According to r2SCAN+rVV10, C17H12FNO3 [P21] has a mean net atomic charge of C from Bader analysis of 0.28 e, a mean net atomic charge of H from Bader analysis of 0.07 e, a mean net atomic charge of O from Bader analysis of -1.20 e, a mean net atomic charge of N from Bader analysis of -1.28 e and a mean net atomic charge of F from Bader analysis of -0.70 e. According to r2SCAN, LaCoSb [Cmcm] has a mean net atomic charge of La from Bader analysis of 1.46 e, a mean net atomic charge of Co from Bader analysis of -0.37 e and a mean net atomic charge of Sb from Bader analysis of -1.09 e. At the r2SCAN level, Ca4Ag2Zn [R-3m] shows a mean net atomic charge of Ca from Bader analysis of 1.28 e, a mean net atomic charge of Ag from Bader analysis of -1.91 e and a mean net atomic charge of Zn from Bader analysis of -1.29 e. According to r2SCAN+rVV10, C24H30Cd2N2O10 [P-1] has a mean net atomic charge of N from Bader analysis of -1.12 e, a mean net atomic charge of H from Bader analysis of 0.16 e, a mean net atomic charge of Cd from Bader analysis of 1.33 e, a mean net atomic charge of C from Bader analysis of 0.31 e and a mean net atomic charge of O from Bader analysis of -1.26 e. At the r2SCAN level, Pd4Au4Bi [I4/mmm] shows a mean net atomic charge of Pd from Bader analysis of -0.06 e, a mean net atomic charge of Au from Bader analysis of -0.14 e and a mean net atomic charge of Bi from Bader analysis of 0.79 e. According to r2SCAN, Pd2TiAl [P4/mmm] has a mean net atomic charge of Pd from Bader analysis of -1.58 e, a mean net atomic charge of Ti from Bader analysis of 1.29 e and a mean net atomic charge of Al from Bader analysis of 1.87 e. According to r2SCAN+U, Mg3NiO4 [Cmmm] has a mean net atomic charge of Mg from Bader analysis of 1.75 e, a mean net atomic charge of Ni from Bader analysis of 1.26 e and a mean net atomic charge of O from Bader analysis of -1.62 e. According to r2SCAN, Y3Ni4Ge2Si2 [Immm] has a mean net atomic charge of Y from Bader analysis of 1.65 e, a mean net atomic charge of Ni from Bader analysis of -0.46 e, a mean net atomic charge of Ge from Bader analysis of -1.21 e and a mean net atomic charge of Si from Bader analysis of -0.36 e. According to r2SCAN, VNi15Sn4 [P4/mmm] has a mean net atomic charge of V from Bader analysis of 1.16 e, a mean net atomic charge of Ni from Bader analysis of -0.23 e and a mean net atomic charge of Sn from Bader analysis of 0.57 e. At the r2SCAN level, CrMnCo2 [P4/mmm] shows a mean net atomic charge of Cr from Bader analysis of 0.53 e, a mean net atomic charge of Mn from Bader analysis of 0.26 e and a mean net atomic charge of Co from Bader analysis of -0.40 e. According to r2SCAN+U, NaScVCl6 [P-31c] has a mean net atomic charge of Na from Bader analysis of 0.90 e, a mean net atomic charge of Sc from Bader analysis of 2.03 e, a mean net atomic charge of V from Bader analysis of 1.46 e and a mean net atomic charge of Cl from Bader analysis of -0.73 e. According to r2SCAN, Zn2(TeO3)F2 [Pnma] has a mean net atomic charge of Zn from Bader analysis of 1.46 e, a mean net atomic charge of Te from Bader analysis of 2.40 e, a mean net atomic charge of O from Bader analysis of -1.24 e and a mean net atomic charge of F from Bader analysis of -0.80 e. According to r2SCAN, Ti2AuZn6 [Cmmm] has a mean net atomic charge of Ti from Bader analysis of 1.32 e, a mean net atomic charge of Au from Bader analysis of -1.22 e and a mean net atomic charge of Zn from Bader analysis of -0.24 e. At the r2SCAN level, SrAg12 [I4/mmm] shows a mean net atomic charge of Sr from Bader analysis of 1.44 e and a mean net atomic charge of Ag from Bader analysis of -0.12 e. At the r2SCAN+rVV10 level, RbLiZnCl4 [P21/m] shows a mean net atomic charge of Rb from Bader analysis of 0.88 e, a mean net atomic charge of Li from Bader analysis of 0.91 e, a mean net atomic charge of Zn from Bader analysis of 1.15 e and a mean net atomic charge of Cl from Bader analysis of -0.74 e. At the r2SCAN+rVV10 level, NaAgHg2Cl6 [C2/c] shows a mean net atomic charge of Na from Bader analysis of 0.89 e, a mean net atomic charge of Ag from Bader analysis of 0.65 e, a mean net atomic charge of Hg from Bader analysis of 0.92 e and a mean net atomic charge of Cl from Bader analysis of -0.56 e.